Simulation summary

Calculations on Mg2HfVN4 (I-4m2) with DFT (r2SCAN) yield a unit cell volume of 164.3 Å³ and a number of atoms in the cell of 16.